Calculated properties

r2SCAN with HSE06 band edges run on WSi2/InGaAs2(110) metal-semiconductor junction (remark: this method failed a lab check: a barrier's change between two contacts on one III–V crystal; this method failed a lab check: a barrier's change between two nitrides or other such compounds on Si or Ge) finished: E_c − E_F at the interface = -0.16 eV, E_F − E_v at the interface = 0.68 eV